L12 TaCo3 (Pm-3m) by r2SCAN -> formation energy -0.08 eV/atom
chalcopyrite AgInSe2 (I-42d) by GW (G₀W₀@r2SCAN) -> quasiparticle weight at valence top 0.71, quasiparticle weight at conduction bottom 0.74
GaICl (C2/m) by r2SCAN+SOC -> valence spin splitting 0.00 meV, valence spin splitting coefficient α 0.00 eV Å, conduction spin splitting 0.00 meV, conduction spin splitting coefficient α 0.00 eV Å
Ni2IrSi (Fmmm) by r2SCAN -> sizes of spin moments (with spin-orbit coupling, Ni) 0.37 μB, sizes of spin moments (with spin-orbit coupling, Ir) 0.16 μB, net spin moment (with spin-orbit coupling) 0.81 μB per formula unit
ZrMoO4 (C2/m) by r2SCAN+U -> Neel temperature 66 K, mean field temperature 177 K, Curie Weiss temperature 147 K, magnon bandwidth 88 meV, fastest magnon speed 6.5 km/s
PtO2F (C2221) by PBEsol -> shear modulus (Hill average) 12.74 GPa, Young's modulus (Hill average) 31.10 GPa, Poisson's ratio (Hill average) 0.221, longitudinal speed of sound in a polycrystal 2.178 km/s, transverse speed of sound in a polycrystal 1.304 km/s, elastic Debye temperature 179.8 K
Ca3Rh2Cu (P4/mmm) by r2SCAN (remark: metallic, and in good metals electrons carry most of the heat) -> bulk over shear modulus 2.23, longitudinal sound speed 4.29 km/s, transverse sound speed 2.27 km/s, mean sound speed 2.54 km/s, Debye temperature 277 K, minimum lattice thermal conductivity 0.66 W/(m K)
Cs2UBr6Cl (R-3) by r2SCAN+U -> magnetisation 0.029 T